Calculated properties

| Compound | Symmetry | Functional | Result |
|---|---|---|---|
| YMg3Hf12C4N12 | Im-3m | r2SCAN | conventional cell volume 752.6 Å³; number of atoms in the cell 64 |
| η-MgZn2 | P63/mmc, No. 194 | PBE | conventional cell volume (12 atoms) 200.7 Å³; volume per atom 16.72 Å³ |
| PbMgO3 | R3c, No. 161 | HSE06 | conventional cell volume (hexagonal axes, 30 atoms) 358.5 Å³ |
| AlGa3P2As2 | Pm | LDA | conventional cell volume (8 atoms) 169.3 Å³; volume per atom 21.16 Å³ |
| HgSn3SbAs | P21/m, No. 11 | PET-OMat-S (machine-learned potential) | conventional cell volume (12 atoms) 336.0 Å³; volume per atom 28.00 Å³ |
| SrLa4ON4 | I4/m, No. 87 | r2SCAN | conventional cell volume 369.2 Å³; number of atoms in the cell 20; volume per atom 18.46 Å³ |
| Li4BaSb2 | R-3m, No. 166 | PBEsol | conventional cell volume (hexagonal axes) 503.2 Å³; number of atoms in the cell 21 |
| Pd3Cu2Ga | Cmmm, No. 65 | r2SCAN | conventional cell volume (Z = 4) 325.0 Å³ |
| MgZnO2 | P4/mmm, No. 123 | vdW-DF-C09 | conventional cell volume (4 atoms) 38.60 Å³ |
| TiGeO4 | I-4m2, No. 119 | HSE06 | conventional cell volume 130.8 Å³; number of atoms in the cell 12 |
| Nb2AlC MAX phase | P63/mmc, No. 194 | PBE | conventional cell volume 117.9 Å³; number of formula units Z 2 |
| PtNiSi | P42/mmc, No. 131 | GAM | conventional cell volume (Z = 2) 84.52 Å³ |